r2SCAN with the gap of G₀W₀@r2SCAN, with independent particles run on LiN4TiVZn (Pc), gap: G0W0, wavelength: 248, period: 100, width: 30, height: 150 finished: Re(ñ) of the film at 248 nm = 2.75, extinction coefficient k of the film at 248 nm = 1.49
r2SCAN with spin–orbit coupling run on O2Sr (Pnma), n-type conduction finished: S (900 K, doping 1e+18 cm⁻³) = -715 uV/K, S (900 K, doping 1e+19 cm⁻³) = -517 uV/K, S (900 K, doping 1e+20 cm⁻³) = -321 uV/K, S (900 K, doping 1e+21 cm⁻³) = -137 uV/K
AM05 run on O9Pb3SnTiZr (Cm), biaxial ε_∥ = -0.5%, (010) plane finished: average electron effective mass = 0.35 m_e
HSE06 with spin–orbit coupling run on AuI3Rb (C2/m) finished: n_i at 600 K = 4.1e+16 cm^-3, n_i at 900 K = 9.9e+17 cm^-3
DFT (r2SCAN) run on Cu3Ag2Au4 (C2/m) finished: g(E_F) = 0.27 per eV per atom
DFT (r2SCAN) run on Cu4IrY5 (P4/mmm) finished: g(E_F) = 0.67 per eV per atom
DFT (r2SCAN) run on Mg2S3Zn (Cc), 300 K finished: frequency at 50% cumulative lattice thermal conductivity for 100 nm grains = 74 cm⁻¹, frequency at 90% cumulative lattice thermal conductivity for 100 nm grains = 163 cm⁻¹
r2SCAN+rVV10 with HSE06 band edges run on LaInO3 (110)/InGaO3 (0001) junction finished: valence-band edge of the film above that of the substrate = 0.14 eV, conduction-band edge of the film above that of the substrate = 1.19 eV